DFT results

Q: What does r2SCAN give for CoAuS2 [P63/mmc] (at 600 K)?
A: The lattice thermal conductivity (a) is 16 W/(m K), the lattice thermal conductivity (b) is 16 W/(m K) and the lattice thermal conductivity (c) is 14 W/(m K).

Q: What does r2SCAN give for NaZnHSe [R-3m] (at 300 K)?
A: The lattice thermal conductivity is 1.9 W/(m K), the isotopically pure lattice thermal conductivity is 1.9 W/(m K), the lattice thermal diffusivity is 1.0 mm²/s and the isochoric heat capacity is 1.82 MJ/(m³ K).

Q: What does r2SCAN give for xenotime-type DyAsO4 (at 300 K)?
A: The lattice thermal conductivity is 11 W/(m K), the isotopically pure lattice thermal conductivity is 11 W/(m K), the lattice thermal conductivity in 100 nm grains is 6.8 W/(m K), the lattice thermal diffusivity is 4.7 mm²/s, the isochoric heat capacity is 2.34 MJ/(m³ K) and the heat capacity weighted anharmonic linewidth percent of frequency is 1.3.

Q: What does r2SCAN give for V2S3 [P-1] (at 300 K)?
A: The lattice thermal conductivity is 1.0 W/(m K), the isotopically pure lattice thermal conductivity is 1.0 W/(m K), the lattice thermal conductivity in 100 nm grains is 0.89 W/(m K), the lattice thermal diffusivity is 0.47 mm²/s, the isochoric heat capacity is 2.13 MJ/(m³ K) and the heat capacity weighted anharmonic linewidth percent of frequency is 7.0.

Q: What does r2SCAN give for MgCdO2 [Cm] (at 300 K)?
A: The lattice thermal conductivity is 15 W/(m K), the isotopically pure lattice thermal conductivity is 15 W/(m K), the lattice thermal conductivity in 100 nm grains is 8.5 W/(m K), the lattice thermal diffusivity is 6.3 mm²/s, the isochoric heat capacity is 2.36 MJ/(m³ K) and the heat capacity weighted anharmonic linewidth percent of frequency is 0.96.

Q: What does r²SCAN+rVV10 give for K4Na2SbAs [P-6m2] (at 300 K)?
A: The lattice thermal conductivity (a) is 1.1 W/(m K), the lattice thermal conductivity (b) is 1.1 W/(m K) and the lattice thermal conductivity (c) is 0.93 W/(m K).

Q: What does r²SCAN+rVV10 give for WMoSe4 [P-6m2] (at 600 K)?
A: The lattice thermal conductivity is 17 W/(m K), the isotopically pure lattice thermal conductivity is 18 W/(m K), the lattice thermal conductivity in 100 nm grains is 9.8 W/(m K), the lattice thermal diffusivity is 8.7 mm²/s, the isochoric heat capacity is 1.96 MJ/(m³ K) and the heat capacity weighted anharmonic linewidth percent of frequency is 0.58.

Task: estimate the r2SCAN result for Ca3Si2O7 [Ima2] (at 600 K).
Answer: lattice thermal conductivity (a) 1.5 W/(m K), lattice thermal conductivity (b) 1.6 W/(m K) and lattice thermal conductivity (c) 1.6 W/(m K)